r2SCAN meta-GGA predicts that tetragonal inverse spinel Zn2GeO4 has an electron mass (in the ab plane) of 0.27 m_e and an electron mass (along c) of 0.28 m_e.
r2SCAN+rVV10 predicts that TlSrSeCl (space group R3m) has an electron mass (in the ab plane) of 0.32 m_e and an electron mass (along c) of 0.40 m_e.
r2SCAN meta-GGA gives Mn2SiSe4 (space group Pnma) an electron mass (along b) of 0.54 m_e, an electron mass (along c) of 0.77 m_e and an electron mass (along a) of 0.82 m_e.
r2SCAN+rVV10 gives C32H28Cu2N4O12 (space group P-1) an electron mass (at 14° from [10−1]) of 22 m_e.
r2SCAN meta-GGA gives CaTh(BO3)2 (space group R-3) an electron mass (in the ab plane) of 3.1 m_e and an electron mass (along c) of 2.1 m_e.
r2SCAN meta-GGA gives Tl2Ag2HgF6 (space group C2/m) an electron mass (at 5° from the normal to the bc plane) of 0.66 m_e, an electron mass (along b) of 0.90 m_e and an electron mass (at 5° from c) of 1.7 m_e.
r2SCAN+rVV10 predicts that CsSrGaS3 (space group Cmcm) has an electron mass (along a) of 0.22 m_e, an electron mass (along c) of 0.61 m_e and an electron mass (along b) of 1.3 m_e.
r2SCAN meta-GGA predicts that Gd3Si2O8Br (space group Ima2) has an electron mass (along b) of 28 m_e.
r2SCAN meta-GGA predicts that Na3Li2AgCl6 (space group C2/m) has an electron mass (at 9° from the normal to the bc plane) of 0.46 m_e, an electron mass (along b) of 0.47 m_e and an electron mass (at 9° from c) of 0.48 m_e.
r2SCAN+U predicts that TiBO3 (space group C2/c) has an electron mass (at 6° from the normal to the ab plane) of 2.9 m_e, an electron mass (along b) of 5.4 m_e and an electron mass (at 6° from a) of 5.4 m_e.
r2SCAN meta-GGA gives ZnSeF (space group C2) an electron mass (along c) of 0.19 m_e, an electron mass (normal to the bc plane) of 2.0 m_e and an electron mass (along b) of 2.5 m_e.
r2SCAN+rVV10 predicts that Tm2S2ICl (space group Pmm2) has an electron mass (along a) of 0.39 m_e, an electron mass (along c) of 0.85 m_e and an electron mass (along b) of 1.6 m_e.
r2SCAN meta-GGA gives Na4Be(NH2)6 (space group Fdd2) an electron mass (along a) of 0.49 m_e, an electron mass (along c) of 0.49 m_e and an electron mass (along b) of 0.51 m_e.
r2SCAN+rVV10 gives MgCO3·3H2O (space group P2_1/c) an electron mass (at 3° from a) of 0.66 m_e and an electron mass (across that direction) of 0.57 m_e.
r2SCAN meta-GGA predicts that K2PtTe3O12 (space group R-3m) has an electron mass (in the ab plane) of 0.55 m_e and an electron mass (along c) of 0.70 m_e.
r2SCAN+U+rVV10 predicts that Fe2InI8 (space group Cm) has an electron mass (along b) of 2.1 m_e, an electron mass (at 2° from c) of 9.2 m_e and an electron mass (at 2° from the normal to the bc plane) of 19 m_e.
r2SCAN meta-GGA predicts that LiNb3Rh4Bi4 (space group I-42m) has an electron mass (in the ab plane) of 0.72 m_e and an electron mass (along c) of 0.33 m_e.
r2SCAN+rVV10 predicts that C11H20N2O4 (space group P-1) has an electron mass (at 24° from the normal to the bc plane) of 0.90 m_e, an electron mass (at 15° from [1−10]) of 1.0 m_e and an electron mass (at 13° from c) of 3.1 m_e.
r2SCAN+U predicts that BaCaFe4O7 (space group Cc) has an electron mass (along c) of 9.3 m_e.
r2SCAN meta-GGA predicts that YBi2InO6 (space group P21/c) has an electron mass (along b) of 0.61 m_e, an electron mass (at 3° from c) of 0.62 m_e and an electron mass (at 3° from the normal to the bc plane) of 4.7 m_e.
r2SCAN+rVV10 gives C13H19NO3 (space group P21) an electron mass (along a) of 1.2 m_e and an electron mass (along b) of 1.7 m_e.
r2SCAN+rVV10 gives Bi3Se2S2Cl (space group C2/m) an electron mass (along b) of 0.13 m_e, an electron mass (at 5° from a) of 0.18 m_e and an electron mass (at 5° from the normal to the ab plane) of 0.35 m_e.
r2SCAN meta-GGA predicts that SrCa2NpN4 (space group Imma) has an electron mass (along b) of 3.5 m_e and an electron mass (along a) of 5.3 m_e.
r2SCAN meta-GGA predicts that BaYb2Mo4O16 (space group C2/c) has an electron mass (along a) of 50 m_e.
r2SCAN+rVV10 predicts that K4(CO3)2·3H2O (space group C2/c) has an electron mass (at 12° from c) of 0.58 m_e, an electron mass (at 12° from the normal to the bc plane) of 0.65 m_e and an electron mass (along b) of 0.80 m_e.
r2SCAN meta-GGA predicts that RbHSO4 (space group P21/c) has an electron mass (at 4° from the normal to the ab plane) of 0.51 m_e and an electron mass (across that direction) of 0.53 m_e.
r2SCAN meta-GGA predicts that Tl2DyScS4 (space group P2/m) has an electron mass (normal to the ab plane) of 0.65 m_e, an electron mass (along b) of 0.77 m_e and an electron mass (along a) of 1.0 m_e.
r2SCAN+U predicts that KCrO2 (space group P6_3/mmc) has an electron mass (in the ab plane) of 2.4 m_e and an electron mass (along c) of 5.5 m_e.
r2SCAN meta-GGA predicts that Ag2HgCl2F2 (space group C2/m) has an electron mass (along b) of 0.34 m_e, an electron mass (at 2° from c) of 0.37 m_e and an electron mass (at 2° from the normal to the bc plane) of 0.40 m_e.
r2SCAN+rVV10 gives CsRbCl6 (space group P2/m) an electron mass (at 19° from [101]) of 0.65 m_e, an electron mass (at 6° from [10−1]) of 17 m_e and an electron mass (along b) of 17 m_e.
r2SCAN meta-GGA predicts that La2Ti3O9 (space group P2_1) has an electron mass (along b) of 0.85 m_e.
r2SCAN+rVV10 predicts that LuI3 (space group R-3) has an electron mass (in the ab plane) of 0.90 m_e and an electron mass (along c) of 42 m_e.